First-principles data

## Br6 Fr5 Na1 [C2/m]
r²SCAN+rVV10 results
calculated minimum direct band gap: 4.21 eV
calculated band gap including spin-orbit coupling: 3.97 eV
calculated lowest direct energy gap with spin–orbit effects: 4.04 eV

## N2 Sr1 [I4/mmm]
r2SCAN results
elongation of the equilibrium crystal habit: 1.36
equilibrium crystal shape (ECS) flatness: 1
Wulff area ratio A$_{hkl}$/A$_{total}$ for the dominant form: 73 %
weighted surface energy of the Wulff shape: 0.50 J/m^2
formation energy ΔE$_{f}$ for a 5 nm crystallite: -0.582 eV per atom